Simulation summary

At the r2SCAN+U level, LiMn2GaO6 (P31c) shows a unit cell volume (20 atoms) of 186.8 Å³. At the GFN1-xTB (tight binding) level, Sn3Ge8Pb (P3m1) shows a conventional cell volume (Z = 1) of 330.3 Å³. At the r2SCAN+D3(BJ) level, NbWMo2S8 (Imm2) shows a conventional cell volume (24 atoms) of 437.2 Å³. At the PET-OMat-S (machine-learned potential) level, NaLi6Sc (R-3m) shows a unit-cell volume (hexagonal axes) of 531.5 Å³ and a number of formula units Z of 3. According to PET-OMat-S (machine-learned potential), B2 HfIr has a cell volume V (2 atoms) of 35.30 Å³. At the r2SCAN+rVV10 level, LuOI (Pnma) shows a cell volume V (12 atoms) of 269.5 Å³ and a volume per atom of 22.46 Å³. At the MACE-MPA-0 (machine-learned potential) level, Ti2CrCo (P4/mmm) shows a unit cell volume of 53.51 Å³ and a number of formula units Z of 1. According to r2SCAN+D3(BJ), CIN (R3m) has a cell volume (hexagonal axes) of 230.9 Å³ and a number of formula units Z of 3. According to DFT (LDA), Ga2AsBr (P-6m2) has a unit cell volume of 228.8 Å³ and a number of atoms in the cell of 8. At the SevenNet-0 (machine-learned potential) level, HgMn2Zn2STe4 (P1) shows a unit cell volume (Z = 2) of 591.6 Å³ and a volume per atom of 29.58 Å³. According to DFT-PBEsol, hexagonal Mn3Ge has a unit cell volume of 92.48 Å³ and a number of atoms in the cell of 8. According to DFT-PBEsol, Sc5AlN6 (C2/m) has a unit-cell volume (Z = 2) of 258.2 Å³. At the DFT (r2SCAN) level, Cd2PbS2Te (Imm2) shows a cell volume V of 360.8 Å³ and a number of formula units Z of 2. At the r2SCAN+D3(BJ)-ATM level, double perovskite Ba2ScTaO6 (Fm-3m) shows a unit cell volume of 555.2 Å³ and a number of atoms in the cell of 40. At the r2SCAN+U level, LiGaUCl6 (P-31c) shows a volume of the unit cell (Z = 2) of 511.4 Å³ and a volume per atom of 28.41 Å³. At the DFT (r2SCAN) level, Y2ZnPtO6 (C2/m) shows a conventional cell volume of 237.7 Å³ and a number of atoms in the cell of 20. According to MS1, Pt2Zn2Ga (P-3m1) has a volume of the unit cell of 79.76 Å³ and a number of formula units Z of 1. According to MACE-MPA-0 (machine-learned potential), Ti4Rh5Ni (P4/mmm) has a unit cell volume of 145.9 Å³ and a number of atoms in the cell of 10. According to HSE06+D3, C2H7N3O2 (P-1) has a cell volume V (Z = 2) of 217.2 Å³. According to DFT-PBEsol, elpasolite-type NaK2GaF6 (Fm-3m) has a cell volume of 565.3 Å³ and a number of atoms in the cell of 40. According to DFT-PBE, ThIrAl (Pnma) has a unit-cell volume (Z = 4) of 249.6 Å³. At the DFT-PBE level, SiSn (Cm) shows a volume of the unit cell of 353.8 Å³ and a number of formula units Z of 8. According to r2SCAN+rVV10, SrCa2Ga (P4/mmm) has a unit cell volume (4 atoms) of 141.8 Å³ and a volume per atom of 35.46 Å³. According to DFT (r2SCAN), NaY(NH2)4 (Cc) has a unit cell volume of 537.6 Å³ and a number of formula units Z of 4. At the DFT (r2SCAN) level, HgPt3O6 (Cmmm) shows a unit cell volume of 238.8 Å³, a number of atoms in the cell of 20 and a volume per atom of 11.94 Å³. At the PET-OMat-S (machine-learned potential) level, Fe4As4TeSe3 (P1) shows a cell volume of 198.9 Å³, a number of formula units Z of 1 and a volume per atom of 16.58 Å³. At the SevenNet-0 (machine-learned potential) level, Li2VF6 (P-31m) shows a cell volume (Z = 1) of 95.76 Å³. According to DFT-PBEsol, Hf2WAu (P4/mmm) has a unit-cell volume (4 atoms) of 73.55 Å³ and a volume per atom of 18.39 Å³. At the DFT (r2SCAN) level, V3AsO9 (Cc) shows a volume of the unit cell of 943.3 Å³ and a number of formula units Z of 4. According to DFT-PBE, Sr2LaNbO6 (P4/mmm) has a unit cell volume of 164.3 Å³ and a number of atoms in the cell of 10. According to DFT (r2SCAN), Cu4Zn2SiGeSe5S3 (P1) has a volume of the unit cell of 322.9 Å³, a number of formula units Z of 1 and a volume per atom of 20.18 Å³. At the DFT (r2SCAN) level, Nb2V4N3 (C2) shows a unit-cell volume of 205.8 Å³ and a number of formula units Z of 2.